Computed values

Calculations on KC4O2F2 (P2/c) with DFT-r2SCAN yield a distance to the convex hull of 255 meV/atom, a cohesive energy of the solid of 5.43 eV atom⁻¹ and a crystallographic density Dx of 2.04 g/cm^3.

With r²SCAN+U, we obtain for Cu2La3O8Yb (P4mm, No. 99) a distance to the convex hull of 29 meV/atom and a crystallographic density Dx of 7.31 g/cm^3.

With r²SCAN+rVV10, we obtain for Cl4F2In2Np (C2/m, No. 12) a distance to the convex hull of 157 meV/atom, a cohesive energy of the solid of 4.05 eV atom⁻¹, a crystallographic density Dx of 4.75 g/cm^3 and a heat of formation with spin-orbit effects included of -2.132 eV atom⁻¹.

Calculations on BiMoO4 (Pnc2, No. 30) with r²SCAN+U yield a distance to the convex hull of 75 meV/atom, a crystallographic density Dx of 7.78 g/cm^3 and a heat of formation with spin-orbit effects included of -1.639 eV atom⁻¹.

Calculations on RbKRuCl6 (P312) with r²SCAN+rVV10 yield a distance to the convex hull of 115 meV/atom, a cohesive energy of the solid of 3.26 eV atom⁻¹ and a crystallographic density Dx of 2.54 g/cm^3.

Calculations on YbIrF6 (Fm-3m) with DFT-r2SCAN yield a distance to the convex hull of 60 meV/atom, a cohesive energy of the solid of 4.58 eV atom⁻¹, a crystallographic density Dx of 5.61 g/cm^3 and a heat of formation with spin-orbit effects included of -2.809 eV atom⁻¹.

With r²SCAN+U, we obtain for LaCuFeO4(O2) (P1) a distance to the convex hull of 159 meV/atom and a crystallographic density Dx of 4.72 g/cm^3.

With DFT-r2SCAN, we obtain for Fe3O3Se2Sr2 (Pbam, No. 55) a distance to the convex hull of 101 meV/atom, a cohesive energy of the solid of 4.83 eV atom⁻¹ and a crystallographic density Dx of 5.76 g/cm^3.

Calculations on Rb2TlTaS4 (I-4) with r²SCAN+rVV10 yield a distance to the convex hull of 89 meV/atom, a cohesive energy of the solid of 4.26 eV atom⁻¹, a crystallographic density Dx of 4.26 g/cm^3 and a heat of formation with spin-orbit effects included of -1.156 eV atom⁻¹.

With r²SCAN+rVV10, we obtain for Cs2BaNp2S7 (I4/mmm) a distance to the convex hull of 70 meV/atom, a cohesive energy of the solid of 4.64 eV atom⁻¹, a crystallographic density Dx of 4.95 g/cm^3 and a heat of formation with spin-orbit effects included of -1.703 eV atom⁻¹.

Calculations on Br3CuI (P-1, No. 2) with r²SCAN+rVV10 yield a distance to the convex hull of 70 meV/atom, a cohesive energy of the solid of 2.22 eV atom⁻¹, a crystallographic density Dx of 4.44 g/cm^3 and a heat of formation with spin-orbit effects included of -0.214 eV atom⁻¹.

Calculations on BrFeO3Sr2 (P4/nmm, No. 129) with r²SCAN+U+rVV10 yield a distance to the convex hull of 0.0 meV/atom and a crystallographic density Dx of 5.10 g/cm^3.

Calculations on Ag2Br5La (C2/c, No. 15) with r²SCAN+rVV10 yield a distance to the convex hull of 78 meV/atom, a cohesive energy of the solid of 3.54 eV atom⁻¹ and a crystallographic density Dx of 5.14 g/cm^3.

With DFT-r2SCAN, we obtain for SiO2 (P6322) a distance to the convex hull of 13 meV/atom, a cohesive energy of the solid of 6.46 eV atom⁻¹ and a crystallographic density Dx of 2.12 g/cm^3. Experiment gives SiO2 (hexagonal quartz-like) a density of 2.65 g/cm³. Experiment gives SiO2 (α-quartz, P3121) a cohesive energy of 6.41 eV per atom.

Calculations on AgGeTeO6 (C2/c) with DFT-r2SCAN yield a distance to the convex hull of 7 meV/atom, a cohesive energy of the solid of 3.98 eV atom⁻¹, a crystallographic density Dx of 6.23 g/cm^3 and a heat of formation with spin-orbit effects included of -1.074 eV atom⁻¹.

Calculations on In2Se6Zn3 (P3m1, No. 156) with r²SCAN+rVV10 yield a distance to the convex hull of 66 meV/atom, a cohesive energy of the solid of 3.12 eV atom⁻¹ and a crystallographic density Dx of 5.53 g/cm^3.